Computed values

compound  space group  method  photoluminescence (PL) emission energy of divalent manganese from r2SCAN with a Hubbard U correction [eV]
Mg₁₀Hg₂B₁₈O₃₉  Cm  r2SCAN+U, scaled to measurement  2.34
pyrochlore Cd₂Ta₂O₇  -  r2SCAN+U, scaled to measurement  2.35